## MoO3 (space group Cmcm)
LDA results
unit cell volume: 189.3 Å³
number of atoms in the cell: 16

## GeSi7 (space group P-4m2)
PET-OMat-S (machine-learned potential) results
unit cell volume: 166.2 Å³
number of formula units Z: 1

## Sn3S5 (space group P21/m)
r2SCAN+rVV10 results
unit cell volume (Z = 2): 390.9 Å³

## RuZr3Si3 (space group C2/m)
PET-OMat-S (machine-learned potential) results
unit cell volume (Z = 4): 484.1 Å³
volume per atom: 17.29 Å³

## TaMg3O5 (space group C2/m)
r2SCAN results
unit cell volume (Z = 4): 388.8 Å³

## Ru12Th2As7 (space group P-6)
r2SCAN results
unit cell volume: 331.0 Å³
number of formula units Z: 1

## Gd2O3 (space group R-3c)
PBE results
unit cell volume (hexagonal axes): 466.8 Å³
number of atoms in the cell: 30

## alpha-ThC2
r2SCAN+rVV10 results
unit cell volume: 186.1 Å³
number of atoms in the cell: 12

## NbCrSr2O6 (space group C2/m)
MACE-MPA-0 (machine-learned potential) results
remark: not the ground state
unit cell volume: 257.1 Å³
number of atoms in the cell: 20

## YInSc3N5 (space group R3m)
PET-OMAD-S (machine-learned potential) results
unit cell volume (hexagonal axes): 361.0 Å³
number of atoms in the cell: 30

## AgGePS (space group R3m)
r2SCAN results
unit cell volume (hexagonal axes, Z = 3): 256.8 Å³

## Co2TiZrSi2 (space group Imma)
r2SCAN results
unit cell volume (24 atoms): 337.6 Å³

## rhombohedral TiBaO3
PBE results
unit cell volume (hexagonal axes): 202.1 Å³
number of atoms in the cell: 15

## Al8Nb3Ti (space group Cm)
r2SCAN results
unit cell volume: 382.9 Å³
number of atoms in the cell: 24

## AgCu2Sc3Se6 (space group C2/m)
r2SCAN results
unit cell volume: 513.4 Å³
number of formula units Z: 2
volume per atom: 21.39 Å³

## AuRu2Y3 (space group P4/mmm)
HSEsol results
unit cell volume: 119.9 Å³
number of atoms in the cell: 6

## Co6NbTa (space group P-6m2)
PBEsol results
unit cell volume (8 atoms): 92.10 Å³

## K2RbCsI4 (space group P2/m)
LDA results
unit cell volume: 352.7 Å³
number of atoms in the cell: 8

## PtIrCa2N2 (space group Pmmm)
SevenNet-l3i5 (machine-learned potential) results
unit cell volume: 100.1 Å³
number of atoms in the cell: 6
volume per atom: 16.68 Å³

## AlAgZr (space group P-6m2)
r2SCAN results
unit cell volume: 55.92 Å³
number of atoms in the cell: 3

## AlGaSb2 (space group C2/m)
PET-OMat-S+D3(BJ) (machine-learned potential) results
unit cell volume: 469.5 Å³
number of formula units Z: 4

## K3Cr4O8 (space group R-3m)
PBE results
unit cell volume (hexagonal axes): 575.5 Å³
number of atoms in the cell: 45
volume per atom: 12.79 Å³

## Ru2SrP2 (space group I4/mmm)
r2SCAN results
unit cell volume (10 atoms): 184.0 Å³
volume per atom: 18.40 Å³

## Cd4CaSr (space group P6/mmm)
r2SCAN results
unit cell volume (6 atoms): 167.3 Å³